First-principles data

cubic CdSe (110) with a Cd (10-11) overlayer
functional: r2SCAN+rVV10
shortest film–substrate distance: 2.72 Å

AlGaN2 (010) [wurtzite (10-10)] with an IrF3 (10-11) overlayer
functional: r2SCAN+rVV10
shortest film–substrate distance: 1.88 Å